Simulation summary

Calculations on Mg4RhAu3 (P4/mmm, no. 123) with r²SCAN yield a N_4d(EF) of Rh in states/(eV·Rh atom) of 0.41 and a N_5d(EF) of Au in states/(eV·Au atom) of 0.047.
Calculations on a (0001)-oriented Au2Al3Bi surface (P-3m1, no. 164) with r²SCAN yield an E_vac − EF of 4.0 eV.
With r²SCAN, we obtain for Sr4HgSn2 (R-3m) an average electron effective mass of 0.49 m0.
Calculations on La2Cd2SbPO2 (P4mm) with r²SCAN yield an average electron effective mass of 0.42 m0.
With HSE06 + SOC, we obtain for electrons in SrY2GeN4 (Cmcm) a Seebeck coefficient S at T = 900 K and doping concentration 1e+18 cm⁻³ of -556 uV/K, a Seebeck coefficient S at T = 900 K and doping concentration 1e+19 cm⁻³ of -360 uV/K and a Seebeck coefficient S at T = 900 K and doping concentration 1e+20 cm⁻³ of -178 uV/K.
With LDA, we obtain for CsIF6 (R-3) a theoretical smallest valence-to-conduction band gap at the same k-point of 4.074 eV.
Calculations on electrons in CaMgSi2O6 (C2/c, no. 15) with HSE06 + SOC yield a Seebeck coefficient S at T = 900 K and doping concentration 1e+18 cm⁻³ of -542 uV/K, a Seebeck coefficient S at T = 900 K and doping concentration 1e+19 cm⁻³ of -345 uV/K and a Seebeck coefficient S at T = 900 K and doping concentration 1e+20 cm⁻³ of -162 uV/K.
Calculations on Nd3FeGaSe7 (P6_3, no. 173) with r²SCAN yield an average spin moment ms per Fe site including the moments it induces of 3.9 μB.
Calculations on URh6Pb (P4/mmm) with r²SCAN yield a ρλ product along the least favorable axis of 11.0 ×10⁻¹⁶ Ω m².
Calculations on FeIr2Co (Pmmn, no. 59) (biaxial ε∥ = +2%, (001) plane) with PBEsol+SOC yield a N(E) within ~0.2 eV of EF of 1.257 states/eV per atom, a maximum atom-resolved spin moment of 2.073 μB and a maximum absolute site-resolved orbital moment m_orb of 0.097 μB.
Calculations on YRh2NiB (P4/mmm, no. 123) (uniaxial strain ∥ [100]: +1%) with PET-MAD-S 1.6 (machine-learned potential) (remark: without LO-TO splitting) yield a highest optical phonon frequency at Γ of 533 cm-1.
With PBEsol+DMFT, we obtain for MnIrNiAl (Pmmm, no. 47) a highest long-lived on-site d-electron moment in the paramagnetic (PM) phase of 3.589 μB and a largest instantaneous d-shell magnetic moment of 3.740 μB.
With r2SCAN+rVV10, we obtain for NbOBr2 (C2, no. 5) (temperature: 300 K) a median group velocity of heat-carrying phonons along the direction of lowest thermal conductivity of 1.2 km/s and a median relaxation time of heat-carrying phonons along the lowest-κ direction of 38 ps.
Calculations on Sr2SnO4 (P4_2/ncm, no. 138) with r²SCAN yield a hole effective mass in the ab plane of 6.9 m0 and a m*h,∥c of 3.2 m0.
With r2SCAN+rVV10, we obtain for the cubic LuS(100)/cubic VFeSb(100) interface (remark: this method failed a lab check: work of separation) an interfacial work of separation of 2.23 J m⁻².
Calculations on PbGaF5 (C2/c, no. 15) with r²SCAN yield a Bader volume averaged over Pb sites of 22.2 Å3, a Bader volume averaged over Ga sites of 6.5 Å3 and a Bader volume averaged over F sites of 15.4 Å3.